{"compound": "BaAgBiCl6", "space_group": "P-31c", "method": "r2SCAN+rVV10", "heat of formation [eV atom⁻¹]": -1.63}
{"compound": "Pd-Cu-Zn compound Pd4Cu4Zn", "space_group": "I4/mmm, No. 139", "method": "r2SCAN", "heat of formation [eV atom⁻¹]": -0.20}
{"compound": "C7H4Ag2O6S", "space_group": "P-1", "method": "r2SCAN+rVV10", "heat of formation [eV atom⁻¹]": -0.52}
{"compound": "Nb-Cu-Zn-Al compound Nb2CuZn2Al", "space_group": "Cmcm, No. 63", "method": "r2SCAN", "heat of formation [eV atom⁻¹]": -0.29}
{"compound": "Sc-Fe-Ag compound Sc6FeAg2", "space_group": "Amm2, No. 38", "method": "PBEsol", "heat of formation [eV atom⁻¹]": -0.15}
{"compound": "Y-Ni-Ru compound Y6Ni2Ru", "space_group": "Immm, No. 71", "method": "r2SCAN", "heat of formation [eV atom⁻¹]": -0.25}
{"compound": "GdErB3C2", "space_group": "Amm2, No. 38", "system": "1/1 superlattice", "method": "SevenNet-0 (machine-learned potential)", "heat of formation [eV atom⁻¹]": -0.56}
{"compound": "BiSbTe2S", "space_group": "P2/m, No. 10", "method": "MACE-MPA-0+D3(BJ) (machine-learned potential)", "heat of formation [eV atom⁻¹]": -0.28}
{"compound": "rubidium copper nickel chloride Rb2CuNiCl6", "space_group": "I4/mmm, No. 139", "method": "r2SCAN+U", "heat of formation [eV atom⁻¹]": -1.43}
{"compound": "cesium potassium plutonium bromide Cs2KPuBr5", "space_group": "Cmc2_1, No. 36", "method": "r2SCAN+U", "heat of formation [eV atom⁻¹]": -1.95}
{"compound": "strontium platinum hydride Sr2PtH4", "space_group": "I4/mmm, No. 139", "method": "RPA@r2SCAN", "heat of formation [eV atom⁻¹]": -0.66}
{"compound": "Ga5AlSb5As", "space_group": "P3m1, No. 156", "method": "LDA", "heat of formation [eV atom⁻¹]": -0.15}
{"compound": "strontium palladium arsenide Sr2Pd5As2", "space_group": "P4/mmm, No. 123", "method": "r2SCAN", "heat of formation [eV atom⁻¹]": -0.71}
{"compound": "Ag4Pb2Se3S3", "space_group": "Cm, No. 8", "system": "1/1 superlattice", "method": "MACE-MPA-0 (machine-learned potential)", "heat of formation [eV atom⁻¹]": -0.12}
{"compound": "Ba-Rh-Zn compound Ba6RhZn2", "space_group": "P2_1/c, No. 14", "method": "r2SCAN", "heat of formation [eV atom⁻¹]": -0.16}
{"compound": "Ti-Mo-Pd compound Ti6MoPd", "space_group": "I4/mmm, No. 139", "method": "r2SCAN", "heat of formation [eV atom⁻¹]": -0.16}
{"compound": "GeSi7", "space_group": "P-43m", "method": "HSE06", "heat of formation [eV atom⁻¹]": 0.01}
{"compound": "Sn2TiSe3Te3", "space_group": "Cm, No. 8", "method": "rev-vdW-DF2", "heat of formation [eV atom⁻¹]": -0.42}
{"compound": "Cs2ZnGeCl6", "space_group": "Fm-3m, No. 225", "method": "LDA", "heat of formation [eV atom⁻¹]": -1.64}
{"compound": "La-Cd-Al compound La2CdAl7", "space_group": "P4mm, No. 99", "method": "r2SCAN+rVV10", "heat of formation [eV atom⁻¹]": -0.38}
{"compound": "MgNiMnO(PO4)2", "space_group": "Pnma, No. 62", "method": "r2SCAN+U", "heat of formation [eV atom⁻¹]": -2.29}
{"compound": "magnesium lithium phosphide MgLi4P2", "space_group": "P4_2/mnm, No. 136", "method": "PET-OMAD-S (machine-learned potential)", "heat of formation [eV atom⁻¹]": -0.63}
{"compound": "Ti-Zr-In-Ga compound TiZrInGa", "space_group": "P4mm, No. 99", "method": "HSE06", "remark": "doubtful: it includes the strain energy of another functional's geometry", "heat of formation [eV atom⁻¹]": -0.44}
{"compound": "Ag3InSb2", "space_group": "I4/mmm", "method": "PBEsol", "heat of formation [eV atom⁻¹]": 0.14}